Computed values

r²SCAN+rVV10, harmonic run on tetragonal AgMg₂GaTe₄ (I-42m, No. 121) finished: r²SCAN maximum phonon frequency ω_max = 287 cm^-1, r2SCAN phonon entropy S_ph(298 K) = 330.4 J/(mol K), largest imaginary phonon frequency (r2SCAN, given as negative, 0 if none) = 0 cm^-1, one-dimensional root-mean-square displacement of tellurium at 0 K from r2SCAN = 0.0431 angstrom, average vibrational frequency of Te (r2SCAN) = 103 cm^-1, average force constant of the Te atoms from the r2SCAN meta-GGA = 107 N/m
r²SCAN+rVV10, harmonic run on Tb5GeTe4 (I4/m) finished: r²SCAN maximum phonon frequency ω_max = 202 cm^-1, r2SCAN phonon entropy S_ph(298 K) = 435 J/(mol K), largest imaginary phonon frequency (r2SCAN, given as negative, 0 if none) = 0 cm^-1, one-dimensional root-mean-square displacement of tellurium at 0 K from r2SCAN = 0.0367 angstrom, average vibrational frequency of Te (r2SCAN) = 117 cm^-1, average force constant of the Te atoms from the r2SCAN meta-GGA = 114 N/m
r²SCAN+rVV10, harmonic run on orthorhombic ordered Pd₂Sb₀.₅As₀.₅ (Cmc2₁, No. 36) finished: r²SCAN maximum phonon frequency ω_max = 234 cm^-1, r2SCAN phonon entropy S_ph(298 K) = 119.4 J/(mol K), largest imaginary phonon frequency (r2SCAN, given as negative, 0 if none) = 0 cm^-1, one-dimensional root-mean-square displacement of antimony at 0 K from r2SCAN = 0.036 angstrom, average vibrational frequency of Sb (r2SCAN) = 137 cm^-1, average force constant of the Sb atoms from the r2SCAN meta-GGA = 154 N/m
r²SCAN+rVV10, harmonic run on rhombohedral CdGaSbTe (R3m, No. 160) finished: r²SCAN maximum phonon frequency ω_max = 219 cm^-1, r2SCAN phonon entropy S_ph(298 K) = 171.2 J/(mol K), largest imaginary phonon frequency (r2SCAN, given as negative, 0 if none) = 0 cm^-1, one-dimensional root-mean-square displacement of tellurium at 0 K from r2SCAN = 0.0417 angstrom, average vibrational frequency of Te (r2SCAN) = 113 cm^-1, average force constant of the Te atoms from the r2SCAN meta-GGA = 118 N/m
r²SCAN, harmonic run on ZrNb2N (P4/nmm) finished: r²SCAN maximum phonon frequency ω_max = 534 cm^-1, average phonon frequency (r2SCAN) = 245 cm^-1, phonon zero-point energy computed with the r2SCAN functional = 45.6 meV/atom, r2SCAN phonon entropy S_ph(298 K) = 105.6 J/(mol K)
r²SCAN+rVV10, harmonic run on monoclinic Ag₄CuI₅ (C2/m, No. 12) finished: r²SCAN maximum phonon frequency ω_max = 149 cm^-1, r2SCAN phonon entropy S_ph(298 K) = 533 J/(mol K), largest imaginary phonon frequency (r2SCAN, given as negative, 0 if none) = 0 cm^-1, one-dimensional root-mean-square displacement of silver at 0 K from r2SCAN = 0.0558 angstrom, average vibrational frequency of Ag (r2SCAN) = 71 cm^-1, average force constant of the Ag atoms from the r2SCAN meta-GGA = 40 N/m